Simulation summary

ordered Mg0.5Zn1.5Ag3 (P21/m, No. 11) | DFT (r2SCAN) | N(EF) 0.28 per eV per atom
Sc8CoPd2 (C2/m, No. 12) | DFT (r2SCAN) | N(EF) 0.87 per eV per atom
Ag2Ga10Sn (Fmmm, No. 69) | DFT (r2SCAN) | N(EF) 0.34 per eV per atom
Ta6Rh5Ir (Immm, No. 71) | DFT (r2SCAN) | N(EF) 0.69 per eV per atom
V5B2S (I4/mcm, No. 140) | DFT (r2SCAN) | N(EF) 0.50 per eV per atom
cubic SrNbO3 | DFT (r2SCAN) | N(EF) 0.24 per eV per atom
HfRh2Au (P4/mmm, No. 123) | DFT (r2SCAN) | N(EF) 0.67 per eV per atom
ScTi2N (Cmmm, No. 65) | DFT (r2SCAN) | N(EF) 0.88 per eV per atom
CaNiIrGe2 (I-4m2) | DFT (r2SCAN) | N(EF) 0.41 per eV per atom
Pb2EuAtF5 (P4/nmm, No. 129) | DFT (r2SCAN) | N(EF) 0.15 per eV per atom
Mg2Co12As7 (P-6, No. 174) | DFT (r2SCAN) | N(EF) 0.24 per eV per atom
Ta2PdSe2S4 (C2/m, No. 12) | r2SCAN+rVV10 | N(EF) 0.15 per eV per atom
TiCoRuSn (F-43m, No. 216) | DFT (r2SCAN) | N(EF) 0.37 per eV per atom
Sr2Cu2Al3 (C2/m, No. 12) | DFT (r2SCAN) | N(EF) 0.38 per eV per atom
CaY3Mn4Si4 (P4mm, No. 99) | DFT (r2SCAN) | N(EF) 0.52 per eV per atom
ordered Sn3PSe1.5S0.5 (C2/m, No. 12) | r2SCAN+rVV10 | N(EF) 0.36 per eV per atom
SmIrSi3 (I4mm, No. 107) | DFT (r2SCAN) | N(EF) 0.26 per eV per atom
Ta3Rh (P4/mmm) | DFT (r2SCAN) | N(EF) 0.73 per eV per atom
Sc4RuCu (P4/mmm, No. 123) | DFT (r2SCAN) | N(EF) 0.58 per eV per atom
ordered W0.5Mo0.5Ni3 (Pmm2, No. 25) | DFT (r2SCAN) | N(EF) 0.68 per eV per atom
WFe3Al2 (P4/mmm, No. 123) | DFT (r2SCAN) | N(EF) 0.49 per eV per atom
CaIr2B2 (Fddd, No. 70) | DFT (r2SCAN) | N(EF) 0.14 per eV per atom
La4GeBi2Se (P2/m) | r2SCAN+rVV10 | N(EF) 0.13 per eV per atom
Fe2Ni5Ir (Pbam, No. 55) | DFT (r2SCAN) | N(EF) 0.44 per eV per atom